crystal & symmetry & system & method & remark & result & lab value \\
\hline
MgTe & P42/mnm & (100) surface, 15.5 Å film & DFT-HSE06 & - & surface electron affinity 3.34 eV & - \\
K$_2$NaErBr$_6$ & No. 14 & - & r²SCAN+rVV10 shifted to the HSE06 gap & 4f levels left out & direct-transition absorption onset at α = 1 × 10⁴ cm⁻¹ 5.96 eV; computed absorption onset energy minus bandgap 0.02 eV; direct-transition absorption onset at α = 10 × 10⁴ cm⁻¹ 6.04 eV; direct absorption coefficient at 589 nm 0.00 per μm; ideal solar cell efficiency for a 0.5 μm thick absorber with direct absorption only 0.0 % & - \\
Sc$_4$SiTe$_3$ & No. 139 & phosphorus incorporated on the tellurium sublattice (site 1 of 2), 1 out of 15 & DFT-PBEsol & - & density of states within about 0.4 eV of the Fermi energy 0.426 states/eV per atom & - \\
Hg$_2$ZnS$_3$ & No. 36 & vacancy on the mercury sublattice, Δμ at the growth limit of lowest defect ΔH$_f$ & r²SCAN with HSE06 band edges & further charges may be stable & defect formation energy at mid-gap 1.74 eV & - \\
Sr$_2$Pd$_6$InSb & No. 12 & - & DFT-r2SCAN & - & absorptive part of the interband relative permittivity at 3 eV 9.8; absorptive part of the interband relative permittivity at 5 eV 3.8 & - \\
FeGeO3 clinopyroxene & C2/c & - & r²SCAN+U & - & AFM ordering temperature (T$_N$) 27 K; mean-field transition temperature T$_{MF}$ 46 K; Weiss temperature θ$_W$ 17 K; bandwidth of spin-wave excitations 12 meV; maximum spin-wave velocity 1.1 km/s; lowest spin-wave speed c$_{min}$ 0.36 km/s & Néel temperature 51 K (clinopyroxene, upper transition; second antiferromagnetic transition at 14 K, magnetic susceptibility) \\
Nb$_2$Ru & No. 164 & - & DFT-r2SCAN & metallic, and in good metals electrons carry most of the heat & Pugh's ductility index (B/G) 2.41; longitudinal elastic wave velocity (v$_l$) 6.04 km/s; sound velocity v$_T$ (shear mode) 3.12 km/s; v$_m$ 3.49 km/s; Debye temperature (Θ$_D$) 410 K; amorphous limit of the lattice thermal conductivity 1.1 W/(m K) & - \\
α-zinc pyrovanadate & - & n-type conduction & r²SCAN with spin–orbit coupling & - & thermoelectric power at 300 K and a carrier density of 1e+18 cm⁻³ -703 uV/K; thermoelectric power at 300 K and a carrier density of 1e+19 cm⁻³ -504 uV/K; thermoelectric power at 300 K and a carrier density of 1e+20 cm⁻³ -306 uV/K; thermoelectric power at 300 K and a carrier density of 1e+21 cm⁻³ -110 uV/K & - \\
σ-Ta2Al & P42/mnm & - & PET-OMATPES (a learned potential that was trained on r²SCAN), at its own relaxed structure and not DFT's & - & E$_f$ -0.29 eV atom⁻¹ & formation enthalpy -0.118 eV/atom (298 K, Knudsen effusion mass spectrometry) \\
Y2ScPt2In3 & Amm2 & - & DFT-r2SCAN & - & density of electronic states at ε$_F$ 0.54 per eV per atom & - \\
Fd-3m Ge(110) on F-43m AlAs(110) & - & - & r²SCAN+rVV10 with HSE06 band edges & - & valence-band offset (Ge minus AlAs) 1.30 eV; conduction-band offset (Ge minus AlAs) -0.01 eV & the interface of Ge with AlAs: valence band offset 0.93 eV (Ge's edge is the higher, 300 K), conduction band offset 0.55 eV (AlAs's edge is the higher, 300 K) \\
Y4PtTeSe2 & P2/m & - & r²SCAN+rVV10 & - & tellurium electric field gradient (V$_{zz}$) 4.20 ×10²¹ V/m²; η$_Q$(Te) 0.24 & - \\
MgPt5Zn2 & I4/mmm & - & DFT-r2SCAN & - & volume per atom 14.7 A^3/atom & - \\
Ca$_5$Ge$_2$N$_6$(11$\bar{2}$) & No. 15 & - & DFT-r2SCAN & - & valence band maximum below the vacuum level 3.54 eV & - \\
zircon-type yttrium arsenate & No. 141 & n-type conduction & r²SCAN with spin–orbit coupling & - & thermoelectric power at 600 K and a carrier density of 1e+18 cm⁻³ -492 uV/K; thermoelectric power at 600 K and a carrier density of 1e+19 cm⁻³ -296 uV/K; thermoelectric power at 600 K and a carrier density of 1e+20 cm⁻³ -123 uV/K & - \\
ZnTi(BO$_3$)$_2$ & No. 14 & hydrogen interstitial & r²SCAN with HSE06 band edges & further charges may be stable & number of unpaired electrons (q = +1) 0.00; number of unpaired electrons (q = 0) 1 & - \\